Calculated properties

| formula | symmetry | case | theory | result |
|---|---|---|---|---|
| Mn2Pd8Ga | Immm | - | r2SCAN | cell volume per atom 15 Å³ per atom |
| InSbTe2 | R3m | (11-20) surface | r2SCAN | γ<sub>surf</sub> 0.2 J/m2 |
| triclinic dinickel germanide (Ni<sub>2</sub>Ge) | P-1 | - | r2SCAN | L* value 77; CIELAB a* 2; color parameter b* 7; C* 7 |
| rhombohedral CdAlSbS | R3m | - | r2SCAN+rVV10 | CBM effective mass 0.18 m_e |
| hexagonal BaIn(BO<sub>3</sub>)F<sub>2</sub> | P6<sub>3</sub>/m | at 300 K | r2SCAN | cubic force at classical thermal amplitudes (% of harmonic) 17; Γ<sub>4ph</sub> as a percentage of Γ<sub>total</sub> for heat-carrying phonons 16; percentage contribution of tunneling to thermal conductivity 23 |
| tetragonal Pt<sub>2</sub>VGa | P4/mmm | - | r2SCAN | ρλ product along the least favorable axis 31.9 ×10⁻¹⁶ Ω m² |
| triclinic SrAl<sub>2</sub>(P<sub>2</sub>O<sub>7</sub>)<sub>2</sub> | P-1 | - | r2SCAN | root-mean-square displacement of Sr along one axis at 298 K 0.119 angstrom; root-mean-square displacement of Al along one axis at 298 K 0.066 angstrom; root-mean-square displacement of P along one axis at 298 K 0.062 angstrom; root-mean-square displacement of O along one axis at 298 K 0.083 angstrom |
| AgInS<sub>2</sub>(101) deposited on Mg<sub>2</sub>Si(110) | - | - | r2SCAN+rVV10 | work of separation 1.25 J/m2; shortest interatomic distance across the interface 2.48 angstrom; interfacial dipole 0.88 eV |